DFT results

Al2NiV3C (space group Fd-3m) by PBE => maximum local spin moment 0.000 μ_B
Ni2CoFe (space group I-4) by r²SCAN => density 8.80 g cm⁻³, energy relative to competing phases 99 meV per atom, cohesive energy per atom 4.70 eV/atom, DOS(EF) 0.71 per eV per atom